First-principles data

Formula & Symmetry & Theory & Result \\
\hline
tetragonal La₄Ag₃Sb₈ & I4̄2m & r²SCAN+rVV10 & states at the Fermi level per eV per atom of its element (La 5d) 0.24; states at the Fermi level per eV per atom of its element (La 4f) 0.11; states at the Fermi level per eV per atom of its element (Ag 4d) 0.085; states at the Fermi level per eV per atom of its element (Sb 5s) 0.017; states at the Fermi level per eV per atom of its element (Sb 5p) 0.46 \\
HfPo & Fm-3m & r²SCAN+SOC & formation energy 0.42 eV/atom \\